Calculated properties

Ag2 C2 Cd1 O6 (#148) | r2SCAN shifted to the HSE06 gap | n_⊥c (λ = 589 nm): 1.92 | refractive index n_c at 589 nm: 1.71
Ba1 N3 Zr2 (#71) | DFT-r2SCAN | Ba 5d PDOS at E_F (states/eV/Ba atom): 0.45 | Zr 4d PDOS at E_F (states/eV/Zr atom): 0.50 | N 2p PDOS at E_F (states/eV/N atom): 0.057